DFT results

When the lithium magnesium scandium sulfide LiMg2ScS4 (No. 10) is calculated with DFT (r2SCAN), the enthalpy of formation is -1.8 eV atom⁻¹.